At the derived from HSE06, and from the study of doping limits (r2SCAN+rVV10, against HSE06's band edges) level, Cu₂GaAlS₄ in I-4 shows a span between the two doping limits of 1.84 eV.